1. ilmenite-type ZnGeO3: r2SCAN density 6.26 g/cm³, energy above competing phases 16 meV/atom, cohesive energy 4.53 eV/atom
2. BaBeH4 (P4_2/nmc, No. 137): r2SCAN density 3.24 g/cm³, cohesive energy 3.05 eV/atom
3. rock-salt KBr (Fm-3m): PBEsol density 2.804 g/cm³, mean distance to the nearest neighbour 3.279 Å, lattice constant a 6.557 Å, mean distance from the K site to its 6 nearest neighbours 3.279 Å; vs experiment: density 2.754 g/cm³, a = 6.578 Å (NaCl structure, x-ray diffraction)
4. Cs2O (Fm-3m, No. 225): r2SCAN density 5.04 g/cm³, energy above competing phases 76 meV/atom, cohesive energy 2.44 eV/atom; vs experiment: Cs2O (R-3m): density 4.65 g/cm³, cohesive energy 2.47 eV per atom (atomization enthalpy at 298 K, from measured heats, thermochemical cycle)
5. La2B3C5 (Amm2, No. 38): PBE density 5.38 g/cm³, energy above competing phases 80 meV/atom, cohesive energy 6.93 eV/atom, states at Fermi level 0.25 per eV per atom
6. KScP2O7 (R3m, No. 160): r2SCAN density 2.61 g/cm³, energy above competing phases 39 meV/atom, cohesive energy 5.70 eV/atom
7. CrCoB2 (Pnma, No. 62): PBE density 6.49 g/cm³, energy above competing phases 169 meV/atom, cohesive energy 5.71 eV/atom, states at Fermi level 0.63 per eV per atom
8. KMn(CO3)F (P-6c2, No. 188): r2SCAN density 3.01 g/cm³, energy above competing phases -10 meV/atom, cohesive energy 5.12 eV/atom
9. Mn3ZnN (Pm-3m, No. 221): PBE density 7.22 g/cm³, energy above competing phases -24 meV/atom, cohesive energy 3.83 eV/atom, states at Fermi level 0.57 per eV per atom
10. CsCrWCl6 (C2, No. 5): r²SCAN+U density 3.31 g/cm³, energy above competing phases 56 meV/atom
11. LaAs (Pm-3m): r²SCAN+rVV10 density 6.87 g/cm³, energy above competing phases 382 meV/atom, cohesive energy 5.10 eV/atom, states at Fermi level 0.26 per eV per atom; vs experiment: LaAs (Fm-3m): cohesive energy 1039 kJ/mol (heats of formation)
12. Cs2TeF6 (Fm-3m): r2SCAN density 4.19 g/cm³, cohesive energy 3.58 eV/atom